Simulation summary

* ZrGeO4 in P4/nbm: r²SCAN (remark: doubtful: the cell and its end members may not have kept one structure) ΔH_mix relative to GeO2 (Pbcn) and ZrO2 (Pbcn) -15.34 meV atom⁻¹